r2SCAN+rVV10 gives As4GeSr4 (P42/nmc) a Vzz at the Sr nucleus of -2.65 ×10²¹ V/m², an asymmetry parameter of the electric field gradient at Sr of 0.63, a size of the Sr NMR quadrupolar coupling CQ of 19.5 MHz, a highest NQR transition frequency for Sr of 3.15 MHz, a Vzz at the Ge nucleus of 0.178 ×10²¹ V/m² and an asymmetry parameter of the electric field gradient at Ge of 0.00.

r2SCAN meta-GGA gives GaSnV6 (Amm2) a Vzz at the Ga nucleus of 1.28 ×10²¹ V/m², an asymmetry parameter of the electric field gradient at Ga of 0.23, a size of the Ga NMR quadrupolar coupling CQ of 5.27 MHz, a highest NQR transition frequency for Ga of 2.66 MHz, a Vzz at the Sn nucleus of -0.37 ×10²¹ V/m² and an asymmetry parameter of the electric field gradient at Sn of 0.52.